First-principles data

[r2SCAN+U] AgMnF4 (space group P2_1/c): bulk over shear modulus = 2.75, longitudinal sound speed = 4.20 km/s, transverse sound speed = 2.08 km/s, mean sound speed = 2.34 km/s, Debye temperature = 296 K, minimum lattice thermal conductivity = 0.84 W/(m K)
[DFT (r2SCAN)] NbAsO4 (space group P-1): bulk over shear modulus = 1.17, longitudinal sound speed = 4.52 km/s, transverse sound speed = 2.86 km/s, mean sound speed = 3.14 km/s, Debye temperature = 390 K, minimum lattice thermal conductivity = 0.99 W/(m K)